monoclinic Al₃C (space group P2₁/c)
functional: DFT-r2SCAN
volume of the conventional unit cell (Z = 20): 1106 Å³
volume per atom: 13.83 Å³

orthorhombic In₂Ga₂As₃Sb (space group Pmm2)
functional: PET-MAD-S 1.6 (machine-learned potential)
unit cell volume (8 atoms): 216.4 Å³

trigonal GaBNAs (space group P3m1)
functional: rev-vdW-DF2
volume of the conventional unit cell: 56.96 Å³
number of formula units Z: 1

cubic Mo₃Cd (space group Pm3̄n)
functional: DFT-HSE06
cell volume (8 atoms): 128.6 Å³
volume per atom: 16.07 Å³